Computed values

According to HSE06, a Bi atom occupying a Ta site ($\mathrm{Bi_{Ta}}$) in amorphous TaO (atomic ratio Ta:O = 28.6:71.4) (remark: this method failed its lab check; a learned potential made the glass; the carrier often lies away from the defect) has a σ of ε(+1/0) − E$_{VBM}$ over sites of 0.65 eV, a σ of ε(+1/-1) − E$_{VBM}$ over sites of 0.38 eV and a σ of ε(+1/-2) − E$_{VBM}$ over sites of 0.30 eV.
At the HSE06 level, a H interstitial ($\mathrm{H_{i}}$) in amorphous HfSiNO (atomic ratio Hf:Si:N:O = 18.2:18.2:18.2:45.5) (remark: this method failed its lab check in oxides; a learned potential made the glass) shows a σ of ε(+1/-1) − E$_{VBM}$ over sites of 0.14 eV.